Computed values

Cl6NbRb2 (No. 225), Sb(Nb) center, 1 in 4 | r2SCAN+SOC (remark: doubtful: the average over energy may be far from the value at the Fermi level itself, and can even change the other way) | DOS within ~0.4 eV of EF: 0.604 states/eV per atom
Ca4GeNi4Si3 (No. 146), +4.5% biaxial strain in the (0001) plane, other dimensions held | LDA | DOS within ~0.4 eV of EF: 0.434 states/eV per atom
Ge3PbTi8 (No. 44) | PBEsol | DOS within ~0.4 eV of EF: 0.848 states/eV per atom | alloy formation enthalpy from the P63/mmc parent compounds Ti2Ge and Ti2Pb: 22.34 meV per atom
In3MnZr (No. 10) | PBEsol (remark: not the ground state) | DOS within ~0.4 eV of EF: 0.613 states/eV per atom | spin polarization P close to the Fermi level: -7.97 % | largest single-site spin moment (m_max): 3.581 Bohr magnetons | alloy formation enthalpy from the P4/m parent compounds Mn2In3 and Zr2In3: 12.16 meV per atom
Pd3PtTe8 (No. 12), P(Te) center (site 2 of 3), 1 in 24 | PBEsol | DOS within ~0.4 eV of EF: 0.431 states/eV per atom
Ca2Pt3Si4Zn (No. 21) | HSE06 | DOS within ~0.4 eV of EF: 0.321 states/eV per atom
Cr3Ge (Pm-3n) | SCAN | DOS within ~0.4 eV of EF: 0.723 states/eV per atom
Ir2CoPdSi2 (P3m1), -1% biaxial strain in the (0001) plane | r2SCAN+rVV10 | DOS within ~0.4 eV of EF: 0.490 states/eV per atom | spin polarization P close to the Fermi level: -24.32 % | largest single-site spin moment (m_max): 1.619 Bohr magnetons | E_strained − E_unstrained: 3.292 meV per atom | mean in-plane stress σ∥ (positive = tensile): -3.879 GPa
Ba2CaIn2Sb4 (No. 12) | HSE12s (remark: doubtful) | DOS within ~0.4 eV of EF: 0.210 states/eV per atom
Ni6PdPt2Ru3 (No. 25) | N12 | DOS within ~0.4 eV of EF: 1.691 states/eV per atom
S2SeTeZr2 (No. 11) | PBEsol | DOS within ~0.4 eV of EF: 0.211 states/eV per atom
AlCNb2 (No. 8) | LDA (remark: doubtful: the average over energy may be far from the value at the Fermi level itself, and can even change the other way) | DOS within ~0.4 eV of EF: 0.355 states/eV per atom